First-principles data

| Compound | Symmetry | System | Theory | Result |
|---|---|---|---|---|
| ZnMnSnO4 | P4122 | - | r2SCAN+U | average on-site force constant of Zn 140 N/m; average on-site force constant of Mn 155 N/m; average on-site force constant of Sn 428 N/m; average on-site force constant of O 195 N/m |
| La3FeGaS7 | P63 | spin polarization neglected | DFT-HSE06 | calculated band gap E_g 2.95 eV |